First-principles data

With r2SCAN meta-GGA, we obtain for Ru2ZrSn (Fm-3m) (at 300 K) a size of cubic forces relative to harmonic forces in per cent for classical thermal motion of 11, a % of heat-carrying phonon scattering from 4ph processes of 9 and a percentage contribution of tunneling to thermal conductivity of 1. Calculations on monoclinic Bi₂CoTiO₆ (P2₁/c) with r2SCAN+U yield a Bi 6s orbital occupancy per atom of 1.8, a normalized first moment of the occupied Bi 6s projected density of states about the VBM of -8.52 eV, a Bi 6p orbital occupancy per atom of 1.2, a normalized first moment of the occupied Bi 6p projected density of states about the VBM of -4.36 eV, a Co 3d orbital occupancy per atom of 7.2 and a normalized first moment of the occupied Co 3d projected density of states about the VBM of -2.81 eV. Calculations on monoclinic SrCo(PO₄)₂ (C2/m) with r2SCAN+U yield a bulk modulus of 85 GPa. With r2SCAN meta-GGA, we obtain for trigonal Pd₇Cu₄Sn (P-3m1) an average volume per atom of 14.3 A^3/atom. Calculations on cubic Y₁₂Cu₆Bi (Im-3) with r2SCAN meta-GGA yield an average Bader volume per Y atom of 21.6 Å3, an average Bader volume per Cu atom of 28.4 Å3 and an average Bader volume per Bi atom of 50.1 Å3. Calculations on Hg2PO3F (Ibam) with r2SCAN meta-GGA yield a high-frequency dielectric constant of 3.62, an ionic contribution to the dielectric constant of 5.72, a n of 1.90, a Δn of 0.381, a below-bandgap Fresnel reflectance of 0.097 and an electronic part of the polarisability (αel) of 13.9 Å³ per formula unit. With DFT (PBEsol), we obtain for monoclinic PbZn₃SSe₃ (Cm) (at the lattice parameters of HgZn₃SSe₃) (remark: without LO-TO splitting) a highest Γ-point phonon frequency of 336 cm^-1. Calculations on a small hole polaron in half-Heusler TbPtSb with r2SCAN meta-GGA (remark: no self-trapped carrier was found) yield a trapping energy of 0.00 eV.